Simulation summary

formula  symmetry  method  result
Sr$_2$Ag$_8$ZnHg  #187  PBEsol  unit-cell volume 251.6 Å³; number of atoms in the cell 12
Li$_2$Ca$_3$Mg$_4$C$_6$P$_5$  #160  r2SCAN  unit-cell volume (hexagonal axes) 1030 Å³; number of formula units Z 3